fluorite-type nickel disilicide | DFT (PBEsol) | conventional cell volume (Z = 4): 156.6 Å³
Cr1 Pt1 S2 (space group R-3m, rhombohedral) | DFT (PBEsol) | conventional cell volume (hexagonal axes, Z = 3): 172.9 Å³